Calculated properties

compound  symmetry  method  result
CoFe₄  I4/mmm  r2SCAN  saturation magnetisation μ_0M_s 2.51 T; spin polarization at EF -39 %
Zn2CrO4  Imma  r2SCAN+U  saturation magnetisation μ_0M_s 0.32 T; spin polarization at EF 100 %
Y5AlBi2  Pbam  r2SCAN+rVV10  saturation magnetisation μ_0M_s 0.12 T; spin polarization at EF -13 %
Pu₃ScK₄Te₈  R3̄m  r2SCAN+rVV10  saturation magnetisation μ_0M_s 0.31 T
Co₃MnSc₂  P6₃/mmc  r2SCAN  saturation magnetisation μ_0M_s 0.86 T; spin polarization at EF -41 %
Co₆Bi₄O₁₉  R3  r2SCAN+U  saturation magnetisation μ_0M_s 0.30 T; spin polarization at EF -87 %
BaCa3Rh  P63/mmc  r2SCAN  saturation magnetisation μ_0M_s 0.041 T; spin polarization at EF 9 %
Ti4RuBi2  I4/mcm  r2SCAN  saturation magnetisation μ_0M_s 0.16 T; spin polarization at EF 92 %
Mn₂CsGeCl₈  P3̄  r2SCAN+U+rVV10  saturation magnetisation μ_0M_s 0.33 T
K3Ac3NpO8  R-3m  r2SCAN  saturation magnetisation μ_0M_s 0.11 T
Pt₄Pd₃Fe₂  C2/m  r2SCAN  saturation magnetisation μ_0M_s 0.79 T; spin polarization at EF -35 %
Bi₈Rh₃La₄  P4̄m2  r2SCAN+rVV10  saturation magnetisation μ_0M_s 0.024 T; spin polarization at EF -1 %